Calculations on Pt4La4I3Br (Cm, monoclinic) with r2SCAN+D3(BJ) yield a volume of the unit cell of 763.9 Å³ and a number of formula units Z of 2.

With GGA-PBE, we obtain for Bi2GaScO6 (R3, rhombohedral) a conventional cell volume (hexagonal axes) of 401.0 Å³ and a number of atoms in the cell of 30.

Calculations on As4TeS5 (Cm, monoclinic) with HSE06+D3 yield a conventional cell volume of 462.3 Å³, a number of formula units Z of 2 and a volume per atom of 23.11 Å³.

Calculations on ZrSSe (R3m, rhombohedral) with rev-vdW-DF2 yield a cell volume (hexagonal axes) of 213.9 Å³, a number of formula units Z of 3 and a volume per atom of 23.77 Å³.

Calculations on NiK3F6 (I4/mmm, tetragonal) with r2SCAN+U yield a volume of the conventional unit cell of 320.8 Å³, a number of formula units Z of 2 and a volume per atom of 16.04 Å³.

With HSE, we obtain for Mg6SnO8 (Fm-3m) a volume of the conventional unit cell (60 atoms) of 621.6 Å³.

With MACE-MPA-0 (machine-learned potential), we obtain for Ba2PtPd (P21/m) a volume of the conventional unit cell (Z = 2) of 250.8 Å³.

Calculations on MnP-type PdGe with GGA-PBEsol yield a cell volume V of 126.5 Å³ and a number of atoms in the cell of 8.